First-principles data

triclinic Pt$_{7}$Cu$_{4}$ (space group No. 2); PET-OMAD-S (machine-learned potential); unit cell volume: 152.1 Å³; number of atoms in the cell: 11
rhombohedral Li$_{2}$TaNbO$_{6}$ (space group No. 148); PBEsol; unit cell volume (hexagonal axes): 316.6 Å³; number of atoms in the cell: 30